akimotoite (MgSiO3) [R-3]; DFT-PBE; unit-cell volume (hexagonal axes, 30 atoms): 272.1 Å³
CdMg₂ZnTe₄ [#6]; DFT (LDA); unit cell volume: 253.7 Å³; number of formula units Z: 1
CaGeS₂ [#6]; DFT-PBEsol; unit cell volume (Z = 1): 85.85 Å³
BaGa₂Se₄ [#66]; DFT-r2SCAN; cell volume: 823.5 Å³; number of atoms in the cell: 28
AgGaOS [P21/c]; DFT-r2SCAN; unit cell volume: 293.3 Å³; number of formula units Z: 4
La₂Cu₂O₅ [#55]; DFT-r2SCAN; cell volume V: 222.4 Å³; number of atoms in the cell: 18
Pd4Al3Si [R3]; DFT-r2SCAN; unit-cell volume (hexagonal axes): 341.3 Å³; number of atoms in the cell: 24
Nb₄SnGeB₂ [#187]; DFT-r2SCAN; volume of the conventional unit cell (8 atoms): 125.4 Å³
CdHgZn₂Te₄ [#82]; DFT-PBEsol; unit cell volume (16 atoms): 495.3 Å³
Pb4(BO3)2(SO4) [P21/c]; DFT-PBE; unit cell volume: 1060 Å³; number of atoms in the cell: 68; volume per atom: 15.59 Å³
jervisite (NaScSi₂O₆); DFT-PBE; conventional cell volume (40 atoms): 471.6 Å³; volume per atom: 11.79 Å³
TiNbMoCu [#216]; TM; volume of the conventional unit cell: 246.3 Å³; number of formula units Z: 4
MnFeF5 [C2/c]; r2SCAN+U; unit cell volume (Z = 4): 368.5 Å³
BaSr₄Zn₂TiN₆ [#129]; DFT-r2SCAN; cell volume (Z = 2): 511.0 Å³
Ge₃P₄ [#215]; r2SCANh; cell volume: 142.5 Å³; number of atoms in the cell: 7
cinnabar (mercury sulfide); rVV10; unit cell volume: 151.7 Å³; number of atoms in the cell: 6; volume per atom: 25.28 Å³